Simulation summary

| crystal | symmetry | case | theory | result |
|---|---|---|---|---|
| PbCrO(BO3) | Pnma, orthorhombic | (101) surface, terminated by O over B, Pb, 2 O, Pb and O | r2SCAN+U | outward displacement of the outermost O atoms relative to the slab centre -1.03 Å |
| PtAuIn2 | P-3m1, trigonal | (10-10) surface, terminated by In over PtAu | r²SCAN | outward displacement of the outermost In atoms relative to the slab centre -0.22 Å |
| Y3Au2Al | P4/mmm, tetragonal | (103) surface, terminated by Y3Au2Al over Y3Au2Al | r²SCAN | outward displacement of the outermost Al atoms relative to the slab centre -0.01 Å |
| EuNiGe2 | Cmcm, orthorhombic | (001) surface, terminated by EuNiGe2 over EuNiGe2 | r²SCAN | outward displacement of the outermost Eu atoms relative to the slab centre 0.07 Å; outward displacement of the outermost Ni atoms relative to the slab centre -0.06 Å; outward displacement of the outermost Ge atoms relative to the slab centre 0.06 Å |
| hcp erbium | - | (10-10) surface, terminated by Er over Er | r²SCAN | outward displacement of the outermost Er atoms relative to the slab centre -0.09 Å |
| theta-CuGa2 | P4/mmm | (101) surface, ending in Ga over Cu | r²SCAN | outward displacement of the outermost Ga atoms relative to the slab centre -0.28 Å |
| Sc2TiRh5B2 | P4/mbm, tetragonal | (311) surface, terminated by half a layer of Rh over ScRhB | r²SCAN | outward displacement of the outermost Rh atoms relative to the slab centre -0.36 Å |
| Ba2YInSe5 | Cmc21, orthorhombic | (100) surface, terminated by Ba2YInSe5 over Ba2YInSe5 | r2SCAN+rVV10 | outward displacement of the outermost In atoms relative to the slab centre -0.33 Å; outward displacement of the outermost Y atoms relative to the slab centre -0.46 Å; outward displacement of the outermost Ba atoms relative to the slab centre -0.14 Å |
| Ti2B3 | Cmcm, orthorhombic | (110) surface, terminated by Ti over Ti and B | r²SCAN | outward displacement of the outermost Ti atoms relative to the slab centre -0.16 Å |
| scandium(III) selenide (Sc2Se3) | Fddd, orthorhombic | (001) surface, terminated by ScSe2 over Sc2Se2 | r²SCAN | outward displacement of the outermost Se atoms relative to the slab centre 0.09 Å; outward displacement of the outermost Sc atoms relative to the slab centre -0.28 Å |
| SrIrIn4 | Pmma | (101) surface, ending in half a plane of In over Sr | r²SCAN | outward displacement of the outermost In atoms relative to the slab centre 0.06 Å |
| zinc oxide (ZnO) | - | (10-10) surface, terminated by ZnO over ZnO | r²SCAN | outward displacement of the outermost Zn atoms relative to the slab centre -0.34 Å; outward displacement of the outermost O atoms relative to the slab centre -0.02 Å |
| SnTa2O6 | C2/c | (100) surface, ending in half a plane of Sn over O | r²SCAN | outward displacement of the outermost Sn atoms relative to the slab centre -0.46 Å |
| cubic perovskite lead titanate | - | (210) surface, terminated by half a layer of PbO over TiO2 | r²SCAN | outward displacement of the outermost Pb atoms relative to the slab centre -0.17 Å; outward displacement of the outermost O atoms relative to the slab centre -0.13 Å |
| monoclinic Gd2MoO6 | - | (100) surface, terminated by O over O and Gd | r²SCAN | outward displacement of the outermost O atoms relative to the slab centre 0.01 Å |
| Ba2CdB6O12 | R-3, rhombohedral | (0001) surface, terminated by Ba over 3 O | r²SCAN | outward displacement of the outermost Ba atoms relative to the slab centre -0.56 Å |